First-principles data

With r2SCAN meta-GGA, we obtain for K₄RuSn₄ [P4/mcc, no. 124] a formation energy of -0.17 eV/atom.